{"compound": "NaAlSi3O8", "space_group": "#2", "system": "temperature: 300 K", "method": "r2SCAN", "median lifetime (heat carriers) [ps]": 0.99}